DFT results

Within HSEsol, perovskite CsCaH3 in Pm-3m is found to have a cell volume V (5 atoms) of 94.33 Å³.
Within PET-OMat-S (machine-learned potential), YGaN2 in P3m1 is found to have a cell volume V of 60.64 Å³ and a number of formula units Z of 1.
LiLuCl4 in P2/c was studied in r2SCAN+D4, where its cell volume V (12 atoms) equals 282.7 Å³.
Within r2SCAN+rVV10, InB2P3 in P63/m is found to have a cell volume V (Z = 2) of 228.0 Å³.
Within MACE-MPA-0 (machine-learned potential), MgSiO3 in C2/m is found to have a cell volume V of 188.6 Å³ and a number of atoms in the cell of 20.
calcite-type GaBO3 was studied in DFT-PBEsol, where its cell volume V (hexagonal axes) equals 258.0 Å³ and its number of atoms in the cell equals 30.
Within DFT-HSE06, FeRh2In3 in P4/mmm (remark: not the ground state) is found to have a cell volume V (6 atoms) of 99.19 Å³.
Within r2SCAN+rVV10, Cs2Hg3Se4 in Ibam is found to have a cell volume V (36 atoms) of 1155 Å³.
Ti5Pb in P2/m was studied in DFT-PBEsol (remark: doubtful: it relaxed to a cell whose proportions differ from the given one's by over 8%), where its cell volume V equals 106.0 Å³ and its number of atoms in the cell equals 6.
Within DFT-PBEsol, ordered MgS0.5Se0.5 in R3m is found to have a cell volume V (hexagonal axes, 12 atoms) of 291.3 Å³.
Si2SnGe in C2/m was studied in BLYP (remark: doubtful: a label or description may not fit the structure that was computed), where its cell volume V equals 241.4 Å³, its number of formula units Z equals 2 and its volume per atom equals 30.17 Å³.
Within r2SCAN+SOC, Hf3ScTi4Sb4 in I4mm is found to have a cell volume V (Z = 2) of 484.7 Å³.
Within r2SCAN+rVV10, Ti3InN in Pm-3m is found to have a cell volume V (5 atoms) of 73.15 Å³.
Within PET-OMat-S (machine-learned potential), HfZrSnC in P-3m1 is found to have a cell volume V (8 atoms) of 142.8 Å³.
Within BLYP, CaZn in Pm-3m is found to have a cell volume V of 50.73 Å³ and a number of formula units Z of 1.
PtB in I4/mmm was studied in DFT-PBEsol, where its cell volume V equals 108.4 Å³ and its number of atoms in the cell equals 8.
Within DFT-r2SCAN, Ir2S3 in Pbcn is found to have a cell volume V (Z = 4) of 316.0 Å³.
PdNi3SiGe3 in Pm was studied in DFT (LDA), where its cell volume V (8 atoms) equals 105.7 Å³ and its volume per atom equals 13.21 Å³.
Hf2RuZn in Fm-3m was studied in DFT-r2SCAN, where its cell volume V equals 278.9 Å³ and its number of formula units Z equals 4.
Within DFT-PBEsol, MnFeSb in P-62m is found to have a cell volume V of 135.0 Å³ and a number of formula units Z of 3.
ordered Hf0.25Zr0.75SeH2 in R3m was studied in AM05, where its cell volume V (hexagonal axes) equals 568.7 Å³, its number of atoms in the cell equals 48 and its volume per atom equals 11.85 Å³.
SrMg2Sn4 in C2/c was studied in DFT-r2SCAN, where its cell volume V equals 768.9 Å³ and its number of formula units Z equals 4.
Within DFT-r2SCAN, SrLa3LiMg in I4/mmm is found to have a cell volume V of 867.2 Å³ and a number of formula units Z of 4.
Within HSE12, ZrFe2Sb in P63/mmc (remark: not the ground state) is found to have a cell volume V (8 atoms) of 141.1 Å³.